Computed values

[r2SCAN] Ag5Al3 (Amm2): ωp,mid/ωp,max (principal values) = 0.94, solar absorptance of a flat surface = 28 %, visible light transmittance of a film 10 nm thick = 19 %, plasmonic FOM (−Re ε/Im ε) at 633 nm = 0.11, spectral reflectance at 633 nm = 56 %, difference in %R between polarizations (λ = 633 nm) = 9 points
[r2SCAN] Fe4Al3Si (I4/mmm): ωp,mid/ωp,max (principal values) = 0.70, solar absorptance of a flat surface = 47 %, visible light transmittance of a film 10 nm thick = 33 %, plasmonic FOM (−Re ε/Im ε) at 633 nm = 0.00, spectral reflectance at 633 nm = 50 %, difference in %R between polarizations (λ = 633 nm) = 5 points
[r2SCAN] Hf₅CuPb₃ (P6₃/mcm): ωp,mid/ωp,max (principal values) = 0.43, solar absorptance of a flat surface = 48 %, visible light transmittance of a film 10 nm thick = 24 %, plasmonic FOM (−Re ε/Im ε) at 300 nm = 0.00, spectral reflectance at 300 nm = 43 %, difference in %R between polarizations (λ = 300 nm) = 3 points